DFT results

LDA gives rhombohedral Co3 Ge1 Pt1 S2 (R-3m, #166) (at the lattice parameters of PtCo3SnS2) a computed band gap of 0.00 eV.

PBEsol gives trigonal As3 Ga1 In2 (P3m1, #156) (+3% biaxial strain parallel to (0001)) a lowest optical phonon at the zone centre (negative if imaginary) of 39.01 cm⁻¹.

PBEsol+DMFT at 600 K, paramagnetic gives trigonal I1 Se1 Ti1 (P3m1, #156) (double counting: following, kelvin: 600) a paramagnet's gap by DMFT of 0.0 eV, a mass enhancement by DMFT of 1.8, an electronic heat capacity coefficient γ by DMFT, per formula unit of 31.2 mJ/(mol K²), a paramagnet's largest lasting local moment along one axis by DMFT of 0.7 μB and a largest instantaneous local moment along one axis by DMFT of 1.58 μB.

r²SCAN+U predicts that monoclinic Ni2 O6 U1 (C2/m, #12) has a net moment of 0.22 μB/atom.

HSE06 predicts that rhombohedral S3 Sn1 Zn1 (R3m, #160) has a computed least direct gap of 1.15 eV and a computed band gap with spin-orbit coupling of 0.57 eV.

r2SCAN predicts that hexagonal Sb3 Ti2 Zr1 (P6_3/mmc, #194) has a density of 6.60 g/cm³, an energy above competing phases of 6 meV/atom, a cohesive energy of 4.43 eV/atom and a states at Fermi level of 0.77 per eV per atom.

r2SCAN predicts that monoclinic Ag2 O7 V2 (C2/m, #12) has a largest atomic moment of 0.35 μB, a magnetisation of 0.00 T and a lead of parallel spins over the best other order of -29 meV per magnetic atom.

r²SCAN+rVV10 predicts that orthorhombic Cs1 Rb1 Se1 (Pnma, #62) has a density of 4.11 g/cm³, an energy above competing phases of -16 meV/atom and a cohesive energy of 2.75 eV/atom.

the Bethe-Salpeter equation (on r²SCAN's bands) predicts that orthorhombic Sb2O3 (antimony trioxide) (Ama2, #40) has a binding energy of the lowest singlet exciton by the Bethe-Salpeter equation of 0.606 eV, a height of the first bright exciton above the lowest singlet of 0.000 meV and a height of the lowest singlet exciton above the lowest triplet of 626.2 meV.

r2SCAN gives ZrSiAs (P4/nmm) a density of 5.92 g/cm³, an energy above competing phases of 64 meV/atom, a cohesive energy of 5.23 eV/atom and a states at Fermi level of 0.30 per eV per atom.

PET-MAD-S 1.6 (machine-learned potential) gives theta-tantalum nitride (+1.5% axial strain in the [0001] direction) an energy relative to the unstrained cell of 5.010 meV/atom and a uniaxial stress, positive in tension of 9.751 GPa.

LDA predicts that a (110)-oriented tetragonal In1 N5 Sc3 Y1 surface (I4mm, #107) (9.2-Å-thick slab) has a surface electron affinity of 3.21 eV.

PBE gives trigonal Pt2 Se3 Tl1 (P-3m1, #164) a computed least direct gap of 0.72 eV.

PBEsol predicts that orthorhombic C1 Nb1 W1 (Pmn2_1, #31) (at the lattice parameters of VWC) has a density of states within about 0.2 eV of the Fermi level of 0.375 states/eV per atom, a Drude plasma energy (mean over directions) of 5.746 eV and a resistivity times mean free path, ρλ (mean over directions) of 9.835 10⁻¹⁶ Ω m².

PBE+U gives PtVO4 (I41md) a largest atomic moment of 0.90 μB, a magnetisation of 0.00 T and a lead of parallel spins over the best other order of -4 meV per magnetic atom.

PBEsol predicts that scheelite SrWO4 (I41/a) has a bulk modulus of 72 GPa. When it is measured, the bulk modulus is 64 GPa.

PBE predicts that orthorhombic NiP2 (nickel diphosphide) (Pnnm, #58) has a net moment of 0.00 μB/atom.

PBE0@PBE predicts that GaAl2P3 (I-4m2) (+0.8% uniaxial strain along [001]) (remark: doubtful: the k-mesh, or the interpolation on it, may be too coarse) has a computed smallest direct gap of 3.290 eV.

PBEsol, quasi-harmonic to first order gives Mg3CuAl3Si2 (P-62m) a mean linear thermal expansion at 300 K by PBEsol of 15.9 10⁻⁶/K, a mean linear thermal expansion from 300 to 1000 K by PBEsol of 17.2 10⁻⁶/K and a mean Grüneisen parameter at 300 K by PBEsol of 1.65.

PBEsol predicts that Ti2CSn MAX phase (+2% axial strain in the [0001] direction) has a resistivity from phonons at 300 K (in the basal plane) of 11.94 μΩ cm, an electron-phonon coupling constant λ of 0.267 and an electrons' mean free path at 300 K of 10.18 nm.

PET-OMAD-S (machine-learned potential) gives tetragonal Ba2 O6 Ti1 Zr1 (P4mm, #99) (-1.5% biaxial strain parallel to (110)) a volume of 13.4 Å³/atom.

r2SCAN gives trigonal Nb1 Re2 (P-3m1, #164) a lowest optical phonon at the zone centre (negative if imaginary) of 117.8 cm⁻¹.

PBEsol gives L12 PdPt3 a volume of 14.8 Å³/atom.

PBE gives triclinic Ge1 Hf1 N4 O2 Si2 (P1, #1) a volume of 13.9 Å³/atom.